DFT results

Q: What does r2SCAN+rVV10 give for InMgF3 (space group No. 221)?
A: The theoretical band gap is 3.07 eV.

Q: What does PET-OMAD-S (machine-learned potential) give for lutetium niobate (space group No. 141) (remark: without LO-TO splitting)?
A: The highest-frequency Γ mode without LO–TO splitting is 860 cm^-1.